Within r2SCAN meta-GGA, In3Zn2Ba8 (P2/m, monoclinic) is found to have a total magnetic moment per atom of 0.00 μ_B/atom.

Al2CS (R-3m, rhombohedral) was studied in r2SCAN meta-GGA, where its total magnetic moment per atom equals 0.00 μ_B/atom.

In2CoSn (P63/mmc) was studied in DFT (PBEsol), where its total magnetic moment per atom equals 0.16 μ_B/atom.

Within r2SCAN meta-GGA, Mo5SrO8 (P21/c, monoclinic) is found to have a total magnetic moment per atom of 0.00 μ_B/atom.

Mo2HgTe4 (P-3m1, trigonal) was studied in r2SCAN+rVV10, where its total magnetic moment per atom equals 0.00 μ_B/atom.

Within r2SCAN meta-GGA, Tc5CrTi4 (P4/mmm, tetragonal) is found to have a total magnetic moment per atom of 0.00 μ_B/atom.

Within r2SCAN+U+rVV10, KFe3Cl8 (C2/m) is found to have a total magnetic moment per atom of 0.42 μ_B/atom.

Within r2SCAN+U, MgCoFe2Ti3P6O24 (P1, triclinic) is found to have a total magnetic moment per atom of 0.24 μ_B/atom.

CuZn4(TeO3)4Cl2 (P-1) was studied in r2SCAN+U, where its total magnetic moment per atom equals 0.04 μ_B/atom.

Ca3In(BO3)3 (R-3) was studied in r2SCAN meta-GGA, where its total magnetic moment per atom equals 0.00 μ_B/atom.

NiW2Ti (P4/mmm, tetragonal) was studied in r2SCAN meta-GGA, where its total magnetic moment per atom equals 0.00 μ_B/atom.

Within r2SCAN meta-GGA, AlBeSiO3N (Pm, monoclinic) is found to have a total magnetic moment per atom of 0.00 μ_B/atom.